Calculations on Os2RbO6 beta-pyrochlore with DFT-LDA yield a volume of the unit cell of 1007 Å³, a number of formula units Z of 8 and a volume per atom of 13.99 Å³. With PET-OMat-S (machine-learned potential), we obtain for In6Pd4Sr [I-42m, tetragonal] a volume of the unit cell of 511.3 Å³ and a number of formula units Z of 2. Calculations on Ta2CuSb3 [P-4m2, tetragonal] with r²SCAN yield a volume of the unit cell of 118.3 Å³, a number of atoms in the cell of 6 and a volume per atom of 19.72 Å³. With r²SCAN, we obtain for CoAuZn2 [P4/mmm] a volume of the unit cell of 55.08 Å³, a number of atoms in the cell of 4 and a volume per atom of 13.77 Å³. Calculations on BiOF [Pbcm] with GGA-PBEsol yield a volume of the unit cell (12 atoms) of 175.0 Å³. With HSE06+D3, we obtain for MgAsSe3 [R-3, rhombohedral] a volume of the unit cell (hexagonal axes) of 757.4 Å³ and a number of atoms in the cell of 30. Calculations on RaBr4 [P-1] with GGA-PBEsol yield a volume of the unit cell (10 atoms) of 339.6 Å³. With vdW-DF2, we obtain for Ca2PtP [Amm2] (remark: doubtful: it relaxed to a cell whose proportions differ from the given one's by over 8%) a volume of the unit cell (8 atoms) of 193.9 Å³ and a volume per atom of 24.24 Å³. With HISS, we obtain for Ni2RuW [P4/mmm, tetragonal] a volume of the unit cell (Z = 1) of 48.75 Å³. Calculations on VNbTa2C3 [Cm, monoclinic] with GGA-PBEsol yield a volume of the unit cell of 164.2 Å³ and a number of formula units Z of 2. With GGA-PBEsol, we obtain for Mg7Sb [P-6m2, hexagonal] a volume of the unit cell (8 atoms) of 179.8 Å³. Calculations on Li2TeS3 [P21/c] with r²SCAN yield a volume of the unit cell of 495.4 Å³, a number of formula units Z of 4 and a volume per atom of 20.64 Å³.